Formula  Space group  Case  Theory  Remark  Result
W3GeSi5  Fmm2, No. 42  neutral Ge-on-W antisite (next to 3 Ge and 7 Si), 27 atoms/cell  vdW-DF2  -  mean density of states in a window of roughly ±0.4 eV centred on EF 0.230 states/eV per atom
K2HfTaO6 (potassium hafnium tantalum oxide)  P4/mmm, No. 123  ordered P4/mmm structure with 33% unlike-atom pairs  DFT-r2SCAN  -  mean density of states in a window of roughly ±0.4 eV centred on EF 0.498 states/eV per atom; E − E(Fm-3m ordering) 20.95 meV/atom
Ta4GaAlC2 (tantalum gallium aluminum carbide)  P-6m2, No. 187  P substituting for C, on 1 of 8 sublattice sites  DFT-PBEsol  -  mean density of states in a window of roughly ±0.4 eV centred on EF 0.376 states/eV per atom
La3Cu2Zn7 intermetallic  C2/m, No. 12  -  DFT-PBEsol  -  mean density of states in a window of roughly ±0.4 eV centred on EF 0.615 states/eV per atom
VMo2P3 (vanadium molybdenum phosphide)  R32, No. 155  -  LAK  -  mean density of states in a window of roughly ±0.4 eV centred on EF 0.499 states/eV per atom
Y6GeTe3Se2  C2/m  -  DFT-r2SCAN  -  mean density of states in a window of roughly ±0.4 eV centred on EF 0.396 states/eV per atom; Voigt–Reuss–Hill shear modulus 41.50 GPa; polycrystalline Young's modulus (Hill) 103.7 GPa; Hill-averaged Poisson ratio 0.250; aggregate compressional wave velocity VP 4.598 km s⁻¹; isotropic aggregate VS 2.656 km s⁻¹
EuGe2-type CaSi2  P-3m1, No. 164  -  LAK  -  mean density of states in a window of roughly ±0.4 eV centred on EF 0.140 states/eV per atom
CV2  P-3m1, No. 164  -  DFT (LDA)  doubtful: the average over energy may be far from the value at the Fermi level itself, and can even change the other way  mean density of states in a window of roughly ±0.4 eV centred on EF 0.658 states/eV per atom
ZrPtGa2  Pnma  -  HSE12  -  mean density of states in a window of roughly ±0.4 eV centred on EF 0.145 states/eV per atom
PtSi2 (platinum silicide)  Fm-3m, No. 225  -  DFT-PBEsol  -  mean density of states in a window of roughly ±0.4 eV centred on EF 0.314 states/eV per atom
MgHfPd2 intermetallic  P63/mmc, No. 194  neutral Hf-on-Mg antisite, 32 atoms/cell  DFT-PBEsol  -  mean density of states in a window of roughly ±0.4 eV centred on EF 0.611 states/eV per atom
NbAu  Pnma  -  DFT-r2SCAN  -  mean density of states in a window of roughly ±0.4 eV centred on EF 0.774 states/eV per atom; Voigt–Reuss–Hill shear modulus 52.83 GPa; polycrystalline Young's modulus (Hill) 145.0 GPa; Hill-averaged Poisson ratio 0.373; aggregate compressional wave velocity VP 4.378 km s⁻¹; isotropic aggregate VS 1.972 km s⁻¹
Ga2AlP2As  Fmmm, No. 69  -  DFT (LDA)  -  mean density of states in a window of roughly ±0.4 eV centred on EF 0.441 states/eV per atom
VPt4 intermetallic  C2/m, No. 12  -  HSE12s  -  mean density of states in a window of roughly ±0.4 eV centred on EF 0.841 states/eV per atom
La3Ni2S6 (lanthanum nickel sulfide)  I4/mmm, No. 139  biaxially strained by -1.2% in the (001) plane  DFT-PBEsol  -  mean density of states in a window of roughly ±0.4 eV centred on EF 0.563 states/eV per atom; E(ε) − E(0) 3.375 meV/atom; direction-averaged in-plane stress σip (positive for tension) -2.170 GPa
L12 Pt3In  Pm-3m, No. 221  -  HISS  -  mean density of states in a window of roughly ±0.4 eV centred on EF 0.516 states/eV per atom; highest zone-center phonon frequency of the computed cell 192.7 cm⁻¹